| Crystal | Space group | Functional | Remark | Result |
|---|---|---|---|---|
| tetragonal NaSrMgGaSe4 | I-4, #82 | r2SCAN | - | net magnetic moment 0.00 μB per formula unit |
| rhombohedral LiMgAlTeO6 | R3, #146 | r2SCAN | - | total spin moment 0.00 μB per formula unit |
| rocksalt ZnO | - | r2SCAN | - | magnetic moment per formula unit 0.00 μB |
| monoclinic MnFe2Co | P2/m, #10 | PBE | another spin order may be lower | total magnetic moment per formula unit 8.02 μB |